DFT results

When RbWAsO6 [P312] is calculated with DFT-r2SCAN, the unit cell volume (9 atoms) is 140.3 Å³. When Ca3La2Ag3TiF18 [P1] is calculated with PBE0, the unit cell volume (Z = 1) is 360.2 Å³. We ran PET-OMat-S (machine-learned potential) on wurtzite-stannite CZGeSe and found that its cell volume V (Z = 2) is 360.3 Å³ and its volume per atom is 22.52 Å³. When Cs3Ni2Ru4As6 [Immm] is calculated with r²SCAN+rVV10, the volume of the unit cell is 690.3 Å³, the number of formula units Z is 2 and the volume per atom is 23.01 Å³. We ran DFT-PBEsol on disilicon dinitride oxide [Cc] and found that its cell volume V is 226.5 Å³, its number of atoms in the cell is 20 and its volume per atom is 11.33 Å³. We ran DFT-r2SCAN on YMg4Ni [Pmma] and found that its volume of the conventional unit cell is 257.4 Å³, its number of formula units Z is 2 and its volume per atom is 21.45 Å³. We ran DFT-r2SCAN on Rb2RuCl4Br2 [I4/mmm] and found that its unit cell volume (Z = 2) is 522.8 Å³. We ran revTPSS on Sr2ScLaIr [P4/mmm] and found that its unit-cell volume (Z = 1) is 186.9 Å³. We ran SevenNet-0 (machine-learned potential) on Hf9Ta3In10 [C2/m] and found that its cell volume (44 atoms) is 974.4 Å³. We ran DFT-r2SCAN on Li2BaGeSTeSe2 [Cm] and found that its unit-cell volume (16 atoms) is 427.0 Å³. We ran r²SCAN+rVV10 on RbAs4O6F [P6/mmm] and found that its unit cell volume is 209.6 Å³, its number of formula units Z is 1 and its volume per atom is 17.47 Å³. When zirconium cobalt trihydride [Cmcm] is calculated with DFT-PBE, the unit cell volume is 158.2 Å³ and the number of atoms in the cell is 20. When BaCaSn2O6 [P4/mmm] is calculated with rigid-ion Morse (force field), the conventional cell volume is 134.8 Å³, the number of formula units Z is 1 and the volume per atom is 13.48 Å³. When RbCuVCl6 [C2] is calculated with r²SCAN+U+rVV10, the volume of the conventional unit cell (Z = 2) is 489.2 Å³ and the volume per atom is 27.18 Å³. When Ga3Al2P4Sb [R3m] is calculated with LC-ωPBE, the unit cell volume (hexagonal axes) is 633.4 Å³ and the number of formula units Z is 3. When MnAgIn2Te4 [I-42m] is calculated with DFT-PBEsol, the conventional cell volume is 527.1 Å³ and the number of formula units Z is 2.